With r2SCAN+rVV10, we obtain for CaBaI4 (space group P2/c) a unit cell volume of 520.4 Å³ and a number of formula units Z of 2.
Calculations on La2CsSbS2 (space group P-3m1) with r2SCAN+rVV10 yield a conventional cell volume (6 atoms) of 200.3 Å³.
Calculations on Sc10Ge3Te3 (space group P-62m) with r2SCAN+rVV10 yield a volume of the unit cell (16 atoms) of 337.9 Å³.
With GGA-PBEsol, we obtain for CrLa2O4 (space group I4/mmm) a volume of the unit cell (Z = 2) of 181.6 Å³ and a volume per atom of 12.97 Å³.